Task: estimate the r2SCAN result for In2B3As5 in Imm2, no. 44.
Answer: unit cell volume (20 atoms) 374.2 Å³

Q: What does r2SCAN give for FeNiF6 in R-3?
A: The unit cell volume (hexagonal axes, Z = 3) is 278.7 Å³.

Q: What does r2SCAN+rVV10 give for CrHfTe4 in P2/m?
A: The unit cell volume is 170.8 Å³, the number of atoms in the cell is 6 and the volume per atom is 28.47 Å³.

Task: estimate the PBE result for AgTaO3 in Pm-3m, no. 221.
Answer: unit cell volume 63.40 Å³, number of formula units Z 1 and volume per atom 12.68 Å³

Task: estimate the r2SCAN result for Y2PdGe in P2_1/m, no. 11.
Answer: unit cell volume 184.0 Å³ and number of formula units Z 2

Q: What does r2SCAN give for NiCuZn3Sb3 in P3m1, no. 156?
A: The unit cell volume (Z = 1) is 161.0 Å³ and the volume per atom is 20.12 Å³.

Task: estimate the HISS result for Pt2Si in I4/mmm.
Answer: unit cell volume (Z = 2) 90.84 Å³ and volume per atom 15.14 Å³

Task: estimate the PBEsol result for GaB in R3m, no. 160.
Answer: unit cell volume (hexagonal axes) 143.1 Å³, number of atoms in the cell 12 and volume per atom 11.93 Å³